Simulation summary

When rhombohedral Gd2Fe17N3 (#166) is calculated with DFT (r2SCAN), the distance to the convex hull is 92 meV atom⁻¹, the cohesive energy per atom is 4.89 eV per atom, the DOS at the Fermi level is 0.40 per eV per atom, the γ_band is 20.7 mJ/(mol K²) and the theoretical density is 7.85 g/cm^3.

When tetragonal Sr2CuAu4Ga3 (#115) is calculated with DFT (r2SCAN), the distance to the convex hull is 30 meV atom⁻¹, the cohesive energy per atom is 3.54 eV per atom, the DOS at the Fermi level is 0.44 per eV per atom, the γ_band is 10.4 mJ/(mol K²), the theoretical density is 9.74 g/cm^3 and the ΔEf with SOC is -0.585 eV per atom.

When PdRh2Te6 (C2/m) is calculated with r2SCAN+rVV10, the distance to the convex hull is 29 meV atom⁻¹, the cohesive energy per atom is 3.86 eV per atom, the DOS at the Fermi level is 0.37 per eV per atom, the γ_band is 7.74 mJ/(mol K²), the theoretical density is 8.15 g/cm^3 and the ΔEf with SOC is -0.400 eV per atom.

We ran DFT (r2SCAN) on Mg3Ir2Al (Fd-3m) and found that its distance to the convex hull is 0.0 meV atom⁻¹, its cohesive energy per atom is 4.43 eV per atom, its DOS at the Fermi level is 0.28 per eV per atom, its γ_band is 3.90 mJ/(mol K²), its theoretical density is 8.01 g/cm^3 and its ΔEf with SOC is -0.580 eV per atom.

When orthorhombic NiUSe3 (#62) is calculated with DFT (r2SCAN), the distance to the convex hull is 45 meV atom⁻¹, the cohesive energy per atom is 4.58 eV per atom, the DOS at the Fermi level is 0.08 per eV per atom, the γ_band is 0.95 mJ/(mol K²), the theoretical density is 8.29 g/cm^3 and the ΔEf with SOC is -1.035 eV per atom.

When La4Ir2Pt (I-42d) is calculated with DFT (r2SCAN), the distance to the convex hull is 0.0 meV atom⁻¹, the cohesive energy per atom is 6.01 eV per atom, the DOS at the Fermi level is 0.17 per eV per atom, the γ_band is 2.87 mJ/(mol K²), the theoretical density is 10.17 g/cm^3 and the ΔEf with SOC is -0.871 eV per atom.

When tetragonal Ag3Sn (#139) is calculated with DFT (r2SCAN), the distance to the convex hull is 42 meV atom⁻¹, the cohesive energy per atom is 2.93 eV per atom, the DOS at the Fermi level is 0.30 per eV per atom, the γ_band is 2.84 mJ/(mol K²), the theoretical density is 9.73 g/cm^3 and the ΔEf with SOC is 0.044 eV per atom. In experiments on Ag3Sn (Cu3Ti type (oP8), Pmmn), the density is 9.93 g/cm³. In experiments on Ag3Sn (Pmmn), the formation enthalpy is -16.8 kJ/mol (298 K).

When Hf2CuAg (P4mm) is calculated with DFT (r2SCAN), the distance to the convex hull is 30 meV atom⁻¹, the cohesive energy per atom is 4.99 eV per atom, the DOS at the Fermi level is 0.53 per eV per atom, the γ_band is 5.00 mJ/(mol K²), the theoretical density is 12.18 g/cm^3 and the ΔEf with SOC is -0.116 eV per atom.